Simulation summary

ScAg4/AlGaN2 (0001) Schottky junction by r2SCAN => interface energy 0.39 J/m^2
spinel MgSc2Se4, temp. 600 K by r2SCAN => 50% thermal conductivity accumulation frequency at 100 nm grain size 51 cm-1, 90% thermal conductivity accumulation frequency at 100 nm grain size 138 cm-1
amorphous silicon calcium aluminum oxide (Si0.67Ca0.19Al0.14O1.74) by r2SCAN (remark: a learned potential made the glass) => static dielectric constant ε0 6.240
C16H7CuN9 (space group P-1, #2) by HSE06 => theoretical bandgap 2.65 eV
Ga5Y2Zn (space group I4mm, #107) by r2SCAN => imaginary dielectric function ε2 (interband only) at 3 eV 11, imaginary dielectric function ε2 (interband only) at 5 eV 7.0
C11H13NO2 (space group C2) by r²SCAN + spin-orbit coupling => energy separation of the spin-split valence bands 0.00 meV, spin splitting of the conduction band 0.00 meV
Hf3Zr2S9Te (space group Cm), sheet, 1 layer by rVV10 => surface electron affinity (EA) 5.18 eV
C24H24FeN6O2Se2 (space group P-1) by r²SCAN+rVV10 => V/N 10.3 Å^3/atom